DFT results

BaCaO20 (I4/mmm) / rev-vdW-DF2 (remark: doubtful: the cell and its end members may not have kept one structure) / excess enthalpy over a mechanical mixture of P4/mmm BaO10 and P4/mmm CaO10 -6.619 meV/atom